DFT results

r2SCAN predicts that Ag3Au2Sc3 in P-62m, hexagonal has a calculated bandgap energy of 0.0 eV.
SCAN predicts that RbSrMg4 in F-43m has a calculated bandgap energy of 0.0 eV.
r2SCAN predicts that AuYZn3 in P21/m, monoclinic has a calculated bandgap energy of 0.0 eV.
HSE06 gives AgBaNaSe4Sn in I-4, tetragonal a calculated bandgap energy of 1.7 eV.
HSE06 predicts that GaNbZr(100) in P4/nmm, tetragonal (thickness t = 9.6 Å) has a calculated bandgap energy of 0.0 eV.
HSE06 predicts that Ba2S2Se2Sn in P21/m, monoclinic has a calculated bandgap energy of 2.6 eV.
HSE06 gives PuCl4F in I4/m a calculated bandgap energy of 2.1 eV.
r2SCAN predicts that InY5 in Amm2, orthorhombic has a calculated bandgap energy of 0.0 eV.
HSE06 gives stannite Ag2S4SnZn a calculated bandgap energy of 1.3 eV.
r2SCANh gives Na2PdH4 in I4/mmm a calculated bandgap energy of 3.3 eV.
HSE06 gives InSe3 in P1, triclinic a calculated bandgap energy of 0.9 eV.
HSE06 with spin-orbit coupling predicts that BrCsI2Pb in Pnma, orthorhombic (at the r2SCAN+rVV10 geometry) has a calculated bandgap energy of 1.3 eV.